{"formula": "Tl2UI2Br4", "sg": "#12", "xc": "r2SCAN+U", "energy above hull [meV/atom]": 13, "density [g/cm³]": 5.74}
{"formula": "BaInF5", "sg": "C2/c", "xc": "DFT-r2SCAN", "energy above hull [meV/atom]": 69, "cohesive energy [eV/atom]": 4.65, "density [g/cm³]": 4.15}
{"formula": "ZrSb(PO4)3", "sg": "R3c", "xc": "DFT-r2SCAN", "energy above hull [meV/atom]": 3, "cohesive energy [eV/atom]": 5.56, "density [g/cm³]": 3.38, "formation energy with spin-orbit coupling [eV/atom]": -2.475}
{"formula": "double perovskite Ca2MgWO6", "xc": "DFT-r2SCAN", "energy above hull [meV/atom]": 0.0, "cohesive energy [eV/atom]": 6.10, "density [g/cm³]": 5.52, "formation energy with spin-orbit coupling [eV/atom]": -3.008}
{"formula": "LiGeN", "sg": "P63mc", "xc": "r2SCAN+rVV10", "energy above hull [meV/atom]": 99, "cohesive energy [eV/atom]": 3.90, "density [g/cm³]": 4.35}
{"formula": "Hg3HfSe2F6", "sg": "#164", "xc": "DFT-r2SCAN", "energy above hull [meV/atom]": 0.0, "cohesive energy [eV/atom]": 3.82, "density [g/cm³]": 7.53, "formation energy with spin-orbit coupling [eV/atom]": -2.307}
{"formula": "Ca3SnTe4", "sg": "#65", "xc": "r2SCAN+rVV10", "energy above hull [meV/atom]": 29, "cohesive energy [eV/atom]": 4.00, "density [g/cm³]": 4.83, "formation energy with spin-orbit coupling [eV/atom]": -1.476}
{"formula": "Sr6YRh(BO3)6", "sg": "#148", "xc": "DFT-r2SCAN", "energy above hull [meV/atom]": 0.0, "cohesive energy [eV/atom]": 6.35, "density [g/cm³]": 4.51}
{"formula": "Sr2Hf3S8", "sg": "C2/m", "xc": "r2SCAN+rVV10", "energy above hull [meV/atom]": 33, "cohesive energy [eV/atom]": 5.75, "density [g/cm³]": 4.90, "formation energy with spin-orbit coupling [eV/atom]": -2.014}
{"formula": "BaLu2S4", "sg": "#62", "xc": "DFT-r2SCAN", "energy above hull [meV/atom]": 0.0, "cohesive energy [eV/atom]": 5.65, "density [g/cm³]": 5.93, "experiment": "density = 5.99 g/cm³ (CaFe2O4 type, X-ray density)"}
{"formula": "YbBeF4", "sg": "P21/c", "xc": "DFT-r2SCAN", "energy above hull [meV/atom]": 0.0, "cohesive energy [eV/atom]": 5.34, "density [g/cm³]": 6.12, "formation energy with spin-orbit coupling [eV/atom]": -3.761}
{"formula": "MnB2O4", "sg": "P21/c", "xc": "r2SCAN+U", "energy above hull [meV/atom]": 20, "density [g/cm³]": 4.00}
{"formula": "C12H14N2O5", "sg": "#2", "xc": "r2SCAN+rVV10", "energy above hull [meV/atom]": 256, "cohesive energy [eV/atom]": 4.82, "density [g/cm³]": 1.52}
{"formula": "Ta2O5", "sg": "#8", "xc": "DFT-r2SCAN", "energy above hull [meV/atom]": 56, "cohesive energy [eV/atom]": 7.34, "density [g/cm³]": 8.20, "formation energy with spin-orbit coupling [eV/atom]": -3.029, "experiment": "Ta2O5 (phase not stated): cohesive energy = 7.16 eV per atom (atomization enthalpy at 298 K, from measured heats, thermochemical cycle), formation enthalpy = -486 kcal/mol, or -3.011 eV/atom (298 K); Ta2O5 (tantite): density = 8.45 g/cm³ (calculated from X-ray cell)"}
{"formula": "GaP3O9", "sg": "#14", "xc": "DFT-r2SCAN", "energy above hull [meV/atom]": 0.0, "cohesive energy [eV/atom]": 5.26, "density [g/cm³]": 2.70}
{"formula": "ZnTc2O8", "sg": "#164", "xc": "r2SCAN+rVV10", "energy above hull [meV/atom]": 0.0, "cohesive energy [eV/atom]": 4.96, "density [g/cm³]": 3.88}